Calculations on CaNbO2N in Pmc21 with r2SCAN with spin–orbit coupling yield a valence spin splitting of 0.00 meV, a conduction spin splitting of 13 meV and a conduction spin splitting coefficient α of 0.19 eV Å.

With SevenNet-0 (machine-learned potential), we obtain for Y4RuNi3 in I4/mmm (+0.75% biaxial strain in the (001) plane) an energy relative to the unstrained cell of 0.976 meV/atom and a mean in-plane stress, positive in tension of 1.058 GPa.

Calculations on interstitial O (O_i) in non-crystalline O57.14Al28.57Mg14.29 with HSE06 hybrid DFT (remark: this method failed its lab check; a learned potential made the glass) yield a standard deviation over sites of the transition level above valence band (+1/0) of 0.42 eV, a standard deviation over sites of the transition level above valence band (0/-1) of 0.56 eV, a standard deviation over sites of the transition level above valence band (-1/-2) of 0.31 eV and a standard deviation over sites of the transition level above valence band (0/-2) of 0.40 eV.

Calculations on V6SbP in Pmna with r2SCAN meta-GGA yield a shear modulus of 109 GPa and a Young's modulus of 277 GPa.

Calculations on Sc3Co8Al in R3m with r2SCAN meta-GGA yield a states at the Fermi level of 1.05 per eV per atom.

Calculations on YbP in Fm-3m with DFT (PBEsol) yield an isotropic shear modulus of 43.8 GPa, an isotropic Young's modulus of 109 GPa, an isotropic Poisson's ratio of 0.250, an elastic constant C11 of 191 GPa, an elastic constant C12 of 14.0 GPa and an elastic constant C13 of 14.0 GPa. In experiments on it, the C11 is 270.3 GPa (NaCl structure, single crystal, Brillouin scattering) and the C12 is 150.4 GPa (NaCl structure, single crystal, Brillouin scattering).

Calculations on Se in R-3 with diffusion Monte Carlo on cohesion (with LDA's fixed nodes) yield a cohesive energy by diffusion Monte Carlo of 2.46 eV per atom. In experiments on Se (P3121), the cohesive energy is 56.7 kcal/mol.

With r2SCAN meta-GGA, we obtain for Pd5SnGe in P4/mmm a lattice constant a of 4.020 Å, a lattice constant c of 6.993 Å, a density of 10.63 g/cm³ and a mean distance to the nearest neighbour of 2.598 Å.